{"compound": "cubic RhIrAl2", "space_group": "Fm-3m, no. 225", "method": "r²SCAN", "volume of the unit cell (16 atoms) [Å³]": 213.1}
{"compound": "orthorhombic TeSeO6", "space_group": "Pnn2, no. 34", "method": "MACE-MPA-0 (machine-learned potential)", "volume of the unit cell (Z = 2) [Å³]": 200.2}
{"compound": "orthorhombic MgScNi", "space_group": "Cmcm, no. 63", "method": "r2SCAN+rVV10", "volume of the unit cell (12 atoms) [Å³]": 221.2}
{"compound": "WCu5", "space_group": "R32", "method": "EAM (force field)", "volume of the unit cell (hexagonal axes, Z = 3) [Å³]": 226.3}